First-principles data

Calculations on ordered Mg0.25Cd0.5Zn0.25Te (I-4) with PBEsol yield a second-order elastic constant C13 of 35.50 GPa, a second-order elastic constant C33 of 55.01 GPa, a second-order elastic constant C44 of 20.61 GPa, a polycrystalline Poisson's ratio ν (Hill average) of 0.338, a polycrystalline longitudinal sound velocity of 3.421 km/s and a shear sound speed (polycrystalline) of 1.692 km/s.